First-principles data

According to DFT (PBE), ScGa3C (Pm-3m) has a unit cell volume (5 atoms) of 84.88 Å³.